Calculated properties

RPBE gives the (111) surface of ScCu4Al (F-43m) an adsorption energy of O by RPBE of -1.37 eV, an adsorption energy of OH by RPBE of -1.28 eV and an adsorption energy of O less that of OH by RPBE of -0.09 eV.